Calculated properties

formula  symmetry  method  calculated energy gap for one spin direction [eV]
V2P5O16  P2/c  HSE06  5.46